DFT results

ZnAg2GeTe4 (space group I-4), temperature: 900, bands: hse06, carriers: holes, doping: 19
functional: phonons at Γ and the response to a field (r2SCAN)
ε_static as supplied to AMSET: 13.9
effective polar phonon energy: 19 meV

Ga2Gd (space group P6/mmm)
functional: r2SCAN
magnitude of the Ga quadrupole coupling constant: 2.46 MHz
highest nuclear quadrupole resonance frequency of gallium: 1.24 MHz

RhBaSbO6 (space group P312)
functional: r2SCAN
critical temperature for antiferromagnetic order: 35 K
mean-field ordering temperature: 44 K
Curie-Weiss temperature θCW: 15 K
magnon bandwidth W: 16 meV
largest spin-wave velocity: 3.7 km/s

Sn2SbSe (space group P4/mmm)
functional: r2SCAN+rVV10
reflectance at 450 nm: 73 %
reflectance at 550 nm: 69 %
reflectance at 633 nm: 72 %
reflectance at 650 nm: 73 %